Ba3Ag9In2 (Immm) by DFT (r2SCAN) → volume-normalized absorption cross section of a small nanosphere in water (400–700 nm) 28 μm²/μm³, volume-normalized absorption cross section of a small nanosphere in water (700–1350 nm) 4.9 μm²/μm³
Ba2Pd6BAs (R-3m) by DFT (r2SCAN) → volume-normalized absorption cross section of a small nanosphere in water (400–700 nm) 22 μm²/μm³, volume-normalized absorption cross section of a small nanosphere in water (700–1350 nm) 8.2 μm²/μm³
Co2RuInC (P4/mmm) by DFT (r2SCAN) → volume-normalized absorption cross section of a small nanosphere in water (400–700 nm) 16 μm²/μm³, volume-normalized absorption cross section of a small nanosphere in water (700–1350 nm) 3.5 μm²/μm³
Ca3Ni2Zn7 (R-3m) by DFT (r2SCAN) → volume-normalized absorption cross section of a small nanosphere in water (400–700 nm) 20 μm²/μm³, volume-normalized absorption cross section of a small nanosphere in water (700–1350 nm) 4.3 μm²/μm³
Mg2Ru5GaP2 (P4/mbm) by DFT (r2SCAN) → volume-normalized absorption cross section of a small nanosphere in water (400–700 nm) 15 μm²/μm³, volume-normalized absorption cross section of a small nanosphere in water (700–1350 nm) 8.9 μm²/μm³
Lu7Ni2Te2 (Imm2) by DFT (r2SCAN) → volume-normalized absorption cross section of a small nanosphere in water (400–700 nm) 18 μm²/μm³, volume-normalized absorption cross section of a small nanosphere in water (700–1350 nm) 6.7 μm²/μm³
Sc2HfRu3 (P4/mmm) by DFT (r2SCAN) → volume-normalized absorption cross section of a small nanosphere in water (400–700 nm) 12 μm²/μm³, volume-normalized absorption cross section of a small nanosphere in water (700–1350 nm) 9.7 μm²/μm³
Sr2PtP (P21/m) by r²SCAN+rVV10 → volume-normalized absorption cross section of a small nanosphere in water (400–700 nm) 17 μm²/μm³, volume-normalized absorption cross section of a small nanosphere in water (700–1350 nm) 4.9 μm²/μm³
Ca3Pt2Ga3 (Cmcm) by DFT (r2SCAN) → volume-normalized absorption cross section of a small nanosphere in water (400–700 nm) 26 μm²/μm³, volume-normalized absorption cross section of a small nanosphere in water (700–1350 nm) 6.1 μm²/μm³
Sc2PtSb (Amm2) by DFT (r2SCAN) → volume-normalized absorption cross section of a small nanosphere in water (400–700 nm) 14 μm²/μm³, volume-normalized absorption cross section of a small nanosphere in water (700–1350 nm) 5.4 μm²/μm³
BaMg4Si3 (P4/mmm) by DFT (r2SCAN) → volume-normalized absorption cross section of a small nanosphere in water (400–700 nm) 7.5 μm²/μm³, volume-normalized absorption cross section of a small nanosphere in water (700–1350 nm) 1.5 μm²/μm³
ErCd (Pm-3m) by DFT (r2SCAN) → volume-normalized absorption cross section of a small nanosphere in water (400–700 nm) 19 μm²/μm³, volume-normalized absorption cross section of a small nanosphere in water (700–1350 nm) 6.3 μm²/μm³
HfCo5 (P6/mmm) by DFT (r2SCAN) → volume-normalized absorption cross section of a small nanosphere in water (400–700 nm) 13 μm²/μm³, volume-normalized absorption cross section of a small nanosphere in water (700–1350 nm) 4.3 μm²/μm³
Ti6VRh5 (Immm) by DFT (r2SCAN) → volume-normalized absorption cross section of a small nanosphere in water (400–700 nm) 14 μm²/μm³, volume-normalized absorption cross section of a small nanosphere in water (700–1350 nm) 3.4 μm²/μm³
La2Mg4NiPd (Amm2) by DFT (r2SCAN) → volume-normalized absorption cross section of a small nanosphere in water (400–700 nm) 19 μm²/μm³, volume-normalized absorption cross section of a small nanosphere in water (700–1350 nm) 5.1 μm²/μm³
MoPd3Pt4 (I4/mmm) by DFT (r2SCAN) → volume-normalized absorption cross section of a small nanosphere in water (400–700 nm) 10 μm²/μm³, volume-normalized absorption cross section of a small nanosphere in water (700–1350 nm) 2.2 μm²/μm³